Calculated properties

crystal	symmetry	system	method	remark	result
monoclinic ZrO2	-	Ga–Al defect pair (Ga_Zr–Al_Zr)	HSE06	the host may rearrange around Al_Zr–Ga_Zr(+2); the host may rearrange around Al_Zr–Ga_Zr(+1)	transition level above valence band (+2/+1) 0.42 eV; transition level below conduction band (+2/+1) 4.79 eV
Ca2BiSb2 (calcium bismuth antimonide)	Immm	-	r²SCAN+rVV10	-	volume 30.0 Å³/atom